DFT results

Q: What does DFT (r2SCAN) give for Yb3PbO [Pm-3m]?
A: The wavelength at the reflectance minimum is 400 nm and the reflectivity at the bottom of the spectral dip is 39 %.

Q: What does r2SCAN+rVV10 give for InTiTe$_2$ [P-3m1]?
A: The wavelength at the reflectance minimum is 560 nm and the reflectivity at the bottom of the spectral dip is 36 %.

Task: estimate the r2SCAN+U result for AlCrAsO$_6$ [P-31c].
Answer: wavelength at the reflectance minimum 550 nm and reflectivity at the bottom of the spectral dip 8 %

Task: estimate the r2SCAN+rVV10 result for Cs$_2$HgI [Cmcm].
Answer: wavelength at the reflectance minimum 500 nm and reflectivity at the bottom of the spectral dip 5 %

Task: estimate the DFT (r2SCAN) result for Ca$_2$Cu$_3$ZnP$_4$ [P-4m2].
Answer: wavelength at the reflectance minimum 630 nm and reflectivity at the bottom of the spectral dip 32 %

Q: What does DFT (r2SCAN) give for Ca2HfTiAs4 [P2/m]?
A: The wavelength at the reflectance minimum is 490 nm and the reflectivity at the bottom of the spectral dip is 33 %.

Q: What does DFT (r2SCAN) give for CrAgAl$_2$ [P4/mmm]?
A: The wavelength at the reflectance minimum is 700 nm and the reflectivity at the bottom of the spectral dip is 48 %.

Task: estimate the DFT (r2SCAN) result for SrRhAsF [P4/nmm].
Answer: wavelength at the reflectance minimum 740 nm and reflectivity at the bottom of the spectral dip 20 %

Task: estimate the DFT (r2SCAN) result for TiCr$_4$Al [F-43m].
Answer: wavelength at the reflectance minimum 430 nm and reflectivity at the bottom of the spectral dip 55 %

Task: estimate the DFT (r2SCAN) result for CsCl-type NdCd.
Answer: wavelength at the reflectance minimum 450 nm and reflectivity at the bottom of the spectral dip 46 %

Task: estimate the DFT (r2SCAN) result for FeCoNiGa [F-43m].
Answer: wavelength at the reflectance minimum 550 nm and reflectivity at the bottom of the spectral dip 44 %

Q: What does DFT (r2SCAN) give for LaZr$_3$N$_4$ [P6$_3$/mmc]?
A: The wavelength at the reflectance minimum is 450 nm and the reflectivity at the bottom of the spectral dip is 10 %.

Task: estimate the DFT (r2SCAN) result for Ba2AuSn3 [Fmmm].
Answer: wavelength at the reflectance minimum 460 nm and reflectivity at the bottom of the spectral dip 39 %

Task: estimate the DFT (r2SCAN) result for Mg$_2$RhPd$_2$Zn$_5$ [P4/mbm].
Answer: wavelength at the reflectance minimum 670 nm and reflectivity at the bottom of the spectral dip 52 %

Q: What does DFT (r2SCAN) give for MgTiNi2 [P4/mmm]?
A: The wavelength at the reflectance minimum is 670 nm and the reflectivity at the bottom of the spectral dip is 42 %.

Q: What does DFT (r2SCAN) give for Ru$_2$CrAl [P4/mmm]?
A: The wavelength at the reflectance minimum is 460 nm and the reflectivity at the bottom of the spectral dip is 56 %.